First-principles data

r-boron monosulfide (300 K) was studied in r²SCAN+rVV10, where its median free path (heat carriers) equals 250 nm, its median speed (heat carriers) equals 5.6 km/s and its median lifetime (heat carriers) equals 39 ps. Within DFT-r2SCAN, O₆Sc₃Y [Ia-3] (600 K) is found to have a median free path (heat carriers) of 28 nm, a median speed (heat carriers) of 3.9 km/s and a median lifetime (heat carriers) of 5.4 ps. Within DFT-r2SCAN, holmium orthoaluminate (HoAlO₃) [Pnma] (300 K) is found to have a median free path (heat carriers) of 92 nm, a median speed (heat carriers) of 3.3 km/s and a median lifetime (heat carriers) of 25 ps. B₄BaSe₇ [Pmn2₁] (600 K) was studied in DFT-r2SCAN, where its median free path (heat carriers) equals 14 nm, its median speed (heat carriers) equals 2.2 km/s and its median lifetime (heat carriers) equals 5.5 ps.